- PtGaSb (F-43m): DFT-HSE06 theoretical band gap 0.00 eV
- Sc5Co4Ga (P4/mmm): PBEsol+DMFT largest lasting moment of a d shell in the paramagnet 0.257 μB, largest instantaneous moment of a d shell 1.428 μB, mass enhancement of the quasiparticles 1.456